{"compound": "Li60BiTa11O60", "space_group": "No. 12", "method": "r2SCAN", "magnetic moment per atom [μB per atom]": 0.0}